Calculated properties

## (110) Pt3NiMn4 surface [No. 139]
r2SCAN results
γ_surf: 2.07 J/m²

## (100) K2CuC2O6 surface [No. 43], O termination above KCO, O and Cu
r2SCAN results
γ_surf: 0.37 J/m²

## (130) ScCuBaS3 surface [No. 63]
r2SCAN results
γ_surf: 0.46 J/m²

## Al2Te5 [C2/m], (001) surface, ending in half a plane of Te over Te and AlTe
r2SCAN+rVV10 results
γ_surf: 0.25 J/m²